compound, symmetry, case, theory, result
CuPdSr2As4, Amm2, -, r2SCAN meta-GGA, reflectance (λ = 450 nm) 34 %; reflectance (λ = 550 nm) 43 %; reflectance (λ = 633 nm) 51 %; reflectance (λ = 650 nm) 53 %
Hf2ZrNiPd3As4, Pm, electrons, HSE06 with spin–orbit coupling, maximum PF/τ at 300 K 1.2 ×10¹⁰ W/(m K² s); maximum PF/τ at 600 K 4.2 ×10¹⁰ W/(m K² s); maximum PF/τ at 900 K 6.3 ×10¹⁰ W/(m K² s)
Y4GeCBi, Cmcm, -, r2SCAN meta-GGA, ⟨V_Bader⟩(Y) 17.3 Å^3; ⟨V_Bader⟩(Ge) 43.1 Å^3; ⟨V_Bader⟩(C) 18.0 Å^3; ⟨V_Bader⟩(Bi) 46.5 Å^3
Cu5Ba2F14, C2/c, -, r2SCAN meta-GGA, C46 11.1 GPa
Cu2BaTe2, I4/mmm, -, r²SCAN+rVV10, energy above hull (E_hull) 66 meV per atom; cohesive energy of the solid 3.92 eV per atom; D_calc 6.80 g/cm³; formation energy with SOC -0.810 eV per atom
Ni4CaB, P6/mmm, "(10-11) surface plane, top layer half a layer of Ca, then Ni", r2SCAN meta-GGA, work function Φ 3.59 eV
CoTiGe, Pnma, "double counting: fixed, bands: pbesol, kelvin: 600", PBEsol+DMFT at 600 K with a fixed double counting, "proportion of states on the magnetic ions at the poorer edge of the DMFT band gap, defined as 0 if the gap is absent or set by a broad band 0.00 %"
ScTe2, Immm, -, r2SCAN meta-GGA, formation energy per atom -1.13 eV per atom